rhombohedral ordered Ga1.5Al0.5O3 (R-3) by HSE06 (on a learned potential's structures, which DFT didn't relax again where its forces were small, with any size correction from that potential's own relaxations, and in HSE06's lattice) (remark: here with no correction for the supercell's size) => O vacancy migration barrier along the lowest-energy path (HSE06) 1.38 eV